DFT results

Calculations on PdCs2I6 (space group I4/mmm) with r²SCAN+rVV10 yield a net moment per formula unit of 0.00 μB. Calculations on Pd2YBa3O9 (space group P6_3/mmc) with r2SCAN yield a net magnetic moment of 1.00 μB/formula unit. Calculations on In3Rh2Er3 (space group P-62m) with r2SCAN (remark: 4f moments left out) yield a magnetic moment of 0.00 μB/formula unit. Calculations on Cs2KSi2O8H5 (space group Cm) with r2SCAN yield a net moment of 0.00 μB/formula unit. Calculations on IrUSi3 (space group I4mm) with PBEsol (remark: other calculations of this phase find no net moment) yield a magnetic moment of 2.20 μB/formula unit. With r2SCAN, we obtain for Rh2ScSb (space group I4/mmm) a magnetic moment per formula unit of 0.00 μB. With r²SCAN+rVV10, we obtain for Bi2La3Se (space group P-3m1) a net moment per formula unit of 0.00 μB. Calculations on LiClO4 (space group I-4) with r2SCAN yield a net moment of 0.00 μB/formula unit. Calculations on LuCsGeO4 (space group Pnma) with HSEsol yield a net magnetic moment of 0.00 μB/formula unit. With r2SCAN, we obtain for Au4Pd5Sc (space group Cmmm) a net magnetic moment of 0.00 μB/formula unit. With r²SCAN+rVV10, we obtain for TaVSbTe6 (space group P-1) (remark: the magnetic order is undecided) a net magnetic moment of 1.95 μB per formula unit. With HSEsol, we obtain for Ba2V3O9 (space group P21) (remark: other calculations of this phase find no net moment) a total spin moment of 1.00 μB per formula unit.